Q: What does TM give for VWMoSi6 (Fmm2)?
A: The volume of the conventional unit cell (Z = 4) is 469.5 Å³.

Q: What does PBEsol give for YAlSe3 (R32)?
A: The volume of the conventional unit cell (hexagonal axes, Z = 6) is 725.2 Å³.